crystal & symmetry & case & functional & remark & result \\
\hline
Cu$_{4}$Au$_{3}$Ge & P4/mmm, tetragonal & - & DFT-r2SCAN & - & calculated E$_{gap}$ 0.00 eV \\
Pr$_{4}$InGe$_{3}$ & Pmm2, orthorhombic & - & DFT-r2SCAN & - & bulk modulus K 68 GPa \\
terbium iron garnet & Ia$\bar{3}$d, cubic & - & BLYP & - & stiffness matrix element C33 223 GPa; stiffness matrix element C44 66.4 GPa; stiffness matrix element C66 66.4 GPa \\
hexagonal Ti(0001)/monoclinic HfZrO$_{4}$(001) [ferroelectric hafnia (100)] interface, coincidence cell 3 & - & - & r2SCAN+rVV10 & this method failed a lab check: work of separation & interfacial work of separation 3.37 J/m^2 \\
Cu$_{4}$Al & I4/m, tetragonal & - & DFT-r2SCAN & - & DOS near E$_{F}$ (about ±0.2 eV) 0.280 states/eV per atom \\
TaMoCoPt & Pmmm, orthorhombic & - & SCAN+rVV10 & - & calculated E$_{gap}$ 0.00 eV \\
Ca$_{2}$Au$_{3}$ZnAl$_{4}$ & P$\bar{4}$m2, tetragonal & - & DFT-r2SCAN & - & N_3d(E$_{F}$) of Ca in states/(eV·Ca atom) 0.44; N_5d(E$_{F}$) of Au in states/(eV·Au atom) 0.090; N_3d(E$_{F}$) of Zn in states/(eV·Zn atom) 0.013; N_3p(E$_{F}$) of Al in states/(eV·Al atom) 0.51 \\
hcp iridium & P6$_{3}$/mmc, hexagonal & (11$\bar{2}$0) in-plane biaxial strain of +3.6%, no out-of-plane cell relaxation & DFT-PBEsol & - & lowest zone-centre optic mode frequency (negative when imaginary) 104.0 cm-1 \\
Zr$_{2}$WO$_{6}$ & C2/m, monoclinic & (001) surface plane & r2SCAN+U+rVV10 & - & γ$_{surf}$ 1.23 J/m^2 \\
TiPd$_{2}$Pt$_{5}$ & Pbam, orthorhombic & - & DFT-r2SCAN & - & ω$_{p}$ 3.33 eV; root-mean-square Fermi velocity 2.82 ×10⁵ m/s; figure of merit ρ$_{0λ}$ 14.8 ×10⁻¹⁶ Ω m²; ω$_{p}$,min 2.47 eV; largest intraband plasma frequency 4.28 eV; resistivity scaling figure of merit ρλ for the best axis 10.3 ×10⁻¹⁶ Ω m² \\
GdIrGe & Pnma, orthorhombic & - & DFT-r2SCAN & - & average volume per atom 19.0 Å³ per atom \\
Ba$_{5}$TaN$_{4}$F$_{2}$ & Cm, monoclinic & P$_{N}$ (4-fold site), on 1 of 12 sublattice sites & DFT-HSE06 & - & DOS near E$_{F}$ (about ±0.4 eV) 0.191 states/eV per atom \\